First-principles data

## B1 MgO(100) on a spinel ZnRh₂O₄(100) substrate
r²SCAN+rVV10 results
work of separation: 1.49 J/m²
shortest distance across: 2.00 Å
interface dipole: -0.606 eV

## tetragonal CuGaS₂(101) on a tetragonal Ga₂AsP(100) [zincblende (110)] substrate
r²SCAN+rVV10 results
work of separation: 0.761 J/m²
shortest distance across: 2.15 Å
interface dipole: 0.365 eV

## Fe(110)–layered boron nitride-structured BN(0001) interface
r²SCAN+rVV10 results
remark: this method failed its lab check
work of separation: 0.30 J/m²
work of adhesion (at most twice the metal's surface energy): 0.30 J/m²
contact angle: 153 degrees
lab value: Fe on BN (cubic): work of adhesion 0.812 J/m² (polycrystal, liquid metal, high pressure high temperature contact, from solidified droplets, wetting angle)

## L12 TmIn₃(110) on an antifluorite Ir₂P(110) substrate
r²SCAN+rVV10 results
work of separation: 3.12 J/m²
shortest distance across: 2.78 Å
contact potential: -1.59 eV

## I4/mmm In(101) on P-3m1 PtTe2(0001)
r²SCAN+rVV10 results
work of separation: 0.690 J/m²
shortest distance across: 3.09 Å
contact potential: -0.533 eV

## cubic Co₂MnSi(110) on a cubic GaN(110) substrate
r²SCAN+rVV10 results
remark: this method failed a lab check: work of separation
work of separation: 2.11 J/m²

## cubic Rb₂SnCl₆(110) on a cubic ZnSe(110) substrate
r²SCAN+rVV10 results
work of separation: 0.11 J/m²
shortest distance across: 2.68 Å
interface dipole: -0.43 eV

## I4/mcm W5Si3(110) on Pm-3m CsAu(110)
r²SCAN+rVV10 results
remark: this method failed a lab check: work of separation
work of separation: 1.38 J/m²

## trigonal Ta₂C(011̄1) on a tetragonal InPS₄(100) substrate
r²SCAN+rVV10 results
remark: this method failed a lab check: work of separation
work of separation: 2.57 J/m²

## face-centered cubic Au(100) on a tetragonal SnO(001) substrate
r²SCAN+rVV10 results
remark: this method failed a lab check: work of separation
work of separation: 1.17 J/m²

## β-TeO₃(011̄2) on an orthorhombic CdP₂(010) substrate
r²SCAN+rVV10 results
work of separation: 2.27 J/m²
shortest distance across: 1.59 Å
interface dipole: 3.70 eV

## Sc(0001)–NbB(111) interface
r²SCAN+rVV10 results
work of separation: 3.87 J/m²
work of adhesion (at most twice the metal's surface energy): 3.00 J/m²
contact angle: 0 degrees
spacing: 1.89 Å